Calculated properties

crystal, symmetry, system, method, remark, result
LaMg2NbN4, "Pmn21, #31", "Mg-site vacancy (VMg), under the most favorable growth conditions for the defect", r²SCAN with HSE06 band edges, -, formation energy with Fermi level at valence band top (charge +3) 2.12 eV; formation energy with Fermi level at valence band top (charge 0) 5.06 eV; formation energy with Fermi level at valence band top (charge -2) 6.83 eV
TiSnO3, P21/m, "Ti vacancy, in the growth that favours it most", r²SCAN+rVV10 with HSE06 band edges, further charges may be stable, formation energy with Fermi level at valence band top (charge +1) 2.71 eV; formation energy with Fermi level at valence band top (charge 0) 3.10 eV; formation energy with Fermi level at valence band top (charge -1) 3.95 eV; formation energy with Fermi level at valence band top (charge -2) 4.51 eV; formation energy with Fermi level at valence band top (charge -4) 8.85 eV
NdBi2O4Br, "P4/mmm, #123", "Nd on the Bi site (NdBi), under the most favorable growth conditions for the defect", r²SCAN with HSE06 band edges, "Its formation energy is below zero at every Fermi level, so either the crystal takes up this defect in bulk, or a competing phase that would limit it isn't listed", formation energy with Fermi level at valence band top (charge 0) -0.19 eV
scandium tellurate, "P42/mnm, #136", "Nd-on-Sc substitution (NdSc), under the most favorable growth conditions for the defect", r²SCAN with HSE06 band edges, -, formation energy with Fermi level at valence band top (charge +1) 1.04 eV; formation energy with Fermi level at valence band top (charge 0) 1.50 eV; formation energy with Fermi level at valence band top (charge -1) 5.33 eV; formation energy with Fermi level at valence band top (charge -2) 8.51 eV
Sc2TeSe2, "Immm, #71", "Pr-on-Sc substitution (PrSc), under the most favorable growth conditions for the defect", r²SCAN+rVV10 with HSE06 band edges, -, formation energy with Fermi level at valence band top (charge 0) 0.83 eV
CaAl2Si2-type BaMg2As2, -, "Al-on-Mg substitution (AlMg), under the most favorable growth conditions for the defect", r²SCAN+rVV10 with HSE06 band edges, -, formation energy with Fermi level at valence band top (charge +1) -0.98 eV; formation energy with Fermi level at valence band top (charge 0) 0.67 eV
Tb3CuSnS7, "P63, #173", "F-on-S substitution (FS), growth environment most conducive to this defect, lattice site 6c (0.12, 0.26, 0.58)", r²SCAN with HSE06 band edges, -, formation energy with Fermi level at valence band top (charge +1) 0.29 eV; formation energy with Fermi level at valence band top (charge -1) 4.29 eV
ternary skutterudite Rh2Ge3Se3, "R-3, #148", "F-on-Se substitution (FSe), at (0.02, 0.19, 0.33), Wyckoff 18f, defect E_form minimized over allowed chemical potentials", r²SCAN with HSE06 band edges, -, formation energy with Fermi level at valence band top (charge +1) 1.31 eV; formation energy with Fermi level at valence band top (charge -1) 2.54 eV; formation energy with Fermi level at valence band top (charge -2) 3.64 eV
RuPSe, P21/c, "P vacancy, in the growth that favours it most", r²SCAN with HSE06 band edges, further charges may be stable, formation energy with Fermi level at valence band top (charge 0) 2.53 eV; formation energy with Fermi level at valence band top (charge -1) 2.59 eV; formation energy with Fermi level at valence band top (charge -2) 3.54 eV; formation energy with Fermi level at valence band top (charge -3) 4.73 eV
CdZn7Se8, F-43m, "In on Cd's site, in the growth that favours it most", r²SCAN with HSE06 band edges, further charges may be stable, formation energy with Fermi level at valence band top (charge +1) -1.35 eV; formation energy with Fermi level at valence band top (charge 0) 0.84 eV
BaIn2O4, "P21/m, #11", "O interstitial (O_i), under the most favorable growth conditions for the defect", r²SCAN with HSE06 band edges, -, formation energy with Fermi level at valence band top (charge +2) 0.57 eV; formation energy with Fermi level at valence band top (charge +1) 1.28 eV; formation energy with Fermi level at valence band top (charge 0) 2.02 eV; formation energy with Fermi level at valence band top (charge -1) 4.26 eV; formation energy with Fermi level at valence band top (charge -2) 7.01 eV
AuAlSe2, "Ibam, #72", "Se on the Al site (SeAl), under the most favorable growth conditions for the defect", r²SCAN+rVV10 with HSE06 band edges, further charges may be stable, formation energy with Fermi level at valence band top (charge +1) 2.35 eV; formation energy with Fermi level at valence band top (charge 0) 2.02 eV; formation energy with Fermi level at valence band top (charge -1) 2.42 eV; formation energy with Fermi level at valence band top (charge -2) 3.93 eV; formation energy with Fermi level at valence band top (charge -3) 5.21 eV
BiGaTeO6, "P312, #149", "Cr-on-Ga substitution (CrGa), under the most favorable growth conditions for the defect", r²SCAN with HSE06 band edges, further charges may be stable, formation energy with Fermi level at valence band top (charge +3) -1.15 eV; formation energy with Fermi level at valence band top (charge +2) -1.34 eV; formation energy with Fermi level at valence band top (charge +1) -1.05 eV; formation energy with Fermi level at valence band top (charge -1) 3.18 eV; formation energy with Fermi level at valence band top (charge -2) 6.00 eV
ferroelectric lithium tantalate, "R3c, #161", "C-on-O substitution (CO), under the most favorable growth conditions for the defect", r²SCAN with HSE06 band edges, further charges may be stable, formation energy with Fermi level at valence band top (charge +4) -8.91 eV; formation energy with Fermi level at valence band top (charge +3) -5.22 eV; formation energy with Fermi level at valence band top (charge +2) -1.81 eV; formation energy with Fermi level at valence band top (charge 0) 5.09 eV; formation energy with Fermi level at valence band top (charge -1) 8.12 eV; formation energy with Fermi level at valence band top (charge -2) 11.51 eV
TlAlSiO4, "Pnma, #62", "O interstitial (O_i), under the most favorable growth conditions for the defect", r²SCAN with HSE06 band edges, -, formation energy with Fermi level at valence band top (charge +1) 1.82 eV; formation energy with Fermi level at valence band top (charge 0) 2.87 eV; formation energy with Fermi level at valence band top (charge -1) 5.31 eV; formation energy with Fermi level at valence band top (charge -2) 7.96 eV
LiCl·H2O, Cmcm, "O vacancy, in the growth that favours it most", r²SCAN with HSE06 band edges, further charges may be stable, formation energy with Fermi level at valence band top (charge +2) -2.16 eV; formation energy with Fermi level at valence band top (charge 0) 1.82 eV